With r2SCAN+rVV10, we obtain for C₃₀H₂₆MnN₄O₄S₂ (space group P-1) a closest N–Mn contact distance of 2.12 Å.